Computed values

At the r²SCAN level, orthorhombic Co₃Cu₂Al₈ (space group Cmmm) shows a nearest neighbours (Co–Al) of 2.40 Å and a nearest neighbours (Cu–Al) of 2.44 Å. According to HSE06 with spin–orbit coupling, p-type transport in tetragonal Ca₂ZnN₂ (space group I4/mmm) has a Seebeck coefficient at 300 K (doping 1e+18 per cm³) of 574 μV/K, a Seebeck coefficient at 300 K (doping 1e+19 per cm³) of 378 μV/K, a Seebeck coefficient at 300 K (doping 1e+20 per cm³) of 196 μV/K and a Seebeck coefficient at 300 K (doping 1e+21 per cm³) of 64 μV/K. At the revTPSS level, FeGe2 (space group I4/mcm) shows a spin moment of Fe of 1.42 μB. As measured, it has an ordered moment of 1 μB (for Fe, 4.2 K, approximate). According to r²SCAN, YPdBi (space group P63mc) has an interband ε2 (0.5 eV) of 16, an interband ε2 (0.75 eV) of 20, an interband ε2 (1 eV) of 15, an interband ε2 (1.25 eV) of 12, an interband ε2 (1.5 eV) of 12 and an interband ε2 (2 eV) of 16. At the r²SCAN+rVV10 level, C14H12CuN8S2 (space group C2/c) shows a calculated band gap of 1.34 eV. At the HSE level, Pb7Sn3 (space group C2/m) (+2% biaxial strain in the (001) plane, other dimensions held) (remark: doubtful) shows an energy relative to the unstrained cell of 7.996 meV/atom. According to r²SCAN, La5Ru2Sn (space group I4/mcm) has a plasma frequency of 2.29 eV, a rms Fermi velocity of 2.32 ×10⁵ m/s, a resistivity times mean free path of 23.6 ×10⁻¹⁶ Ω m², a lowest plasma frequency of 2.05 eV, a highest plasma frequency of 2.40 eV and a resistivity times mean free path along best axis of 21.9 ×10⁻¹⁶ Ω m². According to r²SCAN, the (0001) face of rhombohedral HgAl₂Sb₂O₇ (space group R32) has a surface energy of 0.54 J/m². At the r²SCAN level, monoclinic BaCuSi₂P₃ (space group P2₁/m) (T/K = 300) shows a median free path (heat carriers) of 12 nm, a median speed (heat carriers) of 1.9 km/s and a median lifetime (heat carriers) of 7.4 ps. According to HSE, monoclinic YAlN₂ (space group C2/m) has a calculated smallest direct gap of 2.651 eV. At the r²SCAN level, Y3AgIn2 (space group P4/mmm) shows a resistivity times mean free path along worst axis of 21.6 ×10⁻¹⁶ Ω m². According to r²SCAN+rVV10, triclinic KHg₂VBr₈ (space group P-1) has a sizes of spin moments (with spin-orbit coupling, V) of 1.79 μB. At the r²SCAN level, tetragonal Mn₆Fe₇ (space group I4/mmm) shows a size of the spin polarisation at Fermi level of 46 %. At the AM05 level, Ge substituting for Sb (site 2 of 3) in In2Al2PSb3 (space group P1) (1 in 12) (remark: doubtful: it includes the strain energy of another functional's geometry) shows a substitution energy of 0.71 eV. At the r²SCAN level, orthorhombic Zr₂Cr₃Ir (space group Cmcm) shows an electrons per atom (filled shells, Zr 4d) of 3.0, a band centre from the Fermi level (filled shells, Zr 4d) of -2.08 eV, an electrons per atom (filled shells, Cr 3d) of 5.0, a band centre from the Fermi level (filled shells, Cr 3d) of -2.00 eV, an electrons per atom (filled shells, Ir 5d) of 7.9 and a band centre from the Fermi level (filled shells, Ir 5d) of -3.43 eV. At the r²SCAN level, orthorhombic Tb₃GaO₆ (space group Cmc2₁) (remark: signs depend on the cell's orientation) shows an ions' part of the Pockels coefficient (r33) of 1.46 pm/V, an ions' part of the Pockels coefficient (r23) of -0.83 pm/V, an ions' part of the Pockels coefficient (r51) of -0.71 pm/V, an ions' part of the Pockels coefficient (r13) of -0.52 pm/V and an ions' part of the Pockels coefficient (r42) of -0.46 pm/V. According to r²SCAN, monoclinic SrWAs₃ (space group C2/m) has a volume of 27.3 Å³ per atom. According to r²SCAN, rhombohedral La₃Pt₈Bi (space group R3m) has a formation energy of -0.96 eV per atom. At the r²SCAN level, orthorhombic Y₂Co₂In (space group Immm) shows a site moments (Y) of -0.23 μB and a site moments (Co) of 1.60 μB. According to r²SCAN, orthorhombic PdZn₅ (space group Amm2) has a density of states within about 0.2 eV of the Fermi level of 0.249 states/eV per atom. According to r²SCAN, cubic HfZrCoRh (space group F-43m) has a formation energy of -0.58 eV per atom. At the r²SCAN level, rhombohedral Sc₈Ge₃PSe₄ (space group R-3m) shows an electrons per atom (filled shells, Sc 3d) of 1.8, a band centre from the Fermi level (filled shells, Sc 3d) of -2.73 eV, an electrons per atom (filled shells, Ge 4s) of 1.4, a band centre from the Fermi level (filled shells, Ge 4s) of -8.49 eV, an electrons per atom (filled shells, Ge 4p) of 3.4 and a band centre from the Fermi level (filled shells, Ge 4p) of -1.96 eV. According to r²SCAN, tetragonal SnSiO₄ (space group I-4) (at a pressure of 7.5 GPa) has a lowest optical phonon at the zone centre (negative if imaginary) of 124.4 cm⁻¹, a mean lattice thermal conductivity at 300 K of 4.030 W/(m K), a lattice thermal conductivity across the c axis at 300 K of 3.570 W/(m K), a lattice thermal conductivity along the c axis at 300 K of 4.951 W/(m K) and a mean lattice thermal conductivity at 300 K with a single isotope of each element of 4.057 W/(m K). At the r²SCAN+U level, ZnCo2F6 (space group P-31m) shows a bulk over shear modulus of 2.80, a longitudinal sound speed of 5.81 km/s, a transverse sound speed of 2.86 km/s, a mean sound speed of 3.21 km/s, a Debye temperature of 425 K and a minimum lattice thermal conductivity of 1.3 W/(m K). According to r²SCAN+U, trigonal TlCu(SO₄)₂ (space group P-3) has a magnetisation of 0.14 T. At the r²SCAN with HSE06 band edges level, F on S's site in La3AgSiS7 (space group P63) (site 6c at 0.12 0.59 0.77, in the growth that favours it most) shows a formation energy with Fermi level in mid gap of 0.80 eV. At the r²SCAN level, the (201) face of orthorhombic Pt₂Al₃Si (space group Pmma) shows a work function of 4.50 eV. According to r²SCAN, Zr3Ta2Ga3 (space group P63/mcm) has a bulk modulus of 145 GPa. According to r²SCAN+rVV10, the antimony (0001)/lead fluoride (110) interface (remark: this method failed a lab check: a work of adhesion's change between two substrates) has a work of separation of 0.21 J/m² and a work of adhesion (at most twice the metal's surface energy) of 0.21 J/m². At the r²SCAN level, tetragonal ZrFe₅Si₃ (space group P4/mmm) shows a largest spin moment within a sphere of 2.57 μB. At the GGA-PBEsol level, the (10-10) face of rhombohedral Mg₅In (space group R32) (4.7 Å thin film) shows a density of states within about 0.2 eV of the Fermi level of 0.592 states/eV per atom. According to r²SCAN+rVV10, FeAlSb (space group P3m1) (remark: the magnetic order is undecided) has a net magnetic moment of 0.82 μB per atom.